According to r2SCAN+rVV10, LiAsTe2 in I4_1/amd has a unit cell volume (Z = 4) of 396.3 Å³ and a volume per atom of 24.77 Å³. According to MACE-MPA-0 (machine-learned potential), GaIn4As5 in R3m has a unit cell volume (hexagonal axes) of 858.1 Å³, a number of formula units Z of 3 and a volume per atom of 28.60 Å³. At the PBEsol level, CoCuO3 in C2/m shows a unit cell volume of 189.8 Å³, a number of atoms in the cell of 20 and a volume per atom of 9.490 Å³. According to r2SCAN, Al2ZnSe4 in I-42m has a unit cell volume (Z = 2) of 336.3 Å³. At the GFN1-xTB (tight binding) level, Ge2SiC in R-3m shows a unit cell volume (hexagonal axes, 24 atoms) of 453.8 Å³. At the r2SCAN+rVV10 level, NiLaSb in P6_3/mmc shows a unit cell volume (6 atoms) of 141.1 Å³ and a volume per atom of 23.52 Å³. According to r2SCAN, MgHf2Pt2 in Immm has a unit cell volume of 186.4 Å³ and a number of formula units Z of 2. According to r2SCAN+rVV10, KSnSb in P3m1 has a unit cell volume of 107.9 Å³ and a number of formula units Z of 1. According to r2SCAN, VO(AsO4) in P4/n has a unit cell volume of 172.2 Å³ and a number of formula units Z of 2. At the PBEsol level, ZnSn2Pb3S6 in P4mm shows a unit cell volume of 286.0 Å³ and a number of atoms in the cell of 12. At the PBEsol level, W2GeSi3 in C2 shows a unit cell volume of 164.7 Å³ and a number of formula units Z of 2. At the r2SCAN level, GaCoCr2 in P4/mmm shows a unit cell volume of 100.7 Å³ and a number of atoms in the cell of 8. At the PBE level, MoMgN2 in P6_3/mmc shows a unit cell volume of 78.40 Å³ and a number of formula units Z of 2. According to HSE06, CuAl2-type In2Ag has a unit cell volume of 272.2 Å³ and a number of formula units Z of 4. According to r2SCAN, Rb2SbF5 in Cmcm has a unit cell volume of 596.5 Å³ and a number of atoms in the cell of 32. At the HSE12 level, AlCu7 in I4/mmm shows a unit cell volume of 195.6 Å³ and a number of atoms in the cell of 16.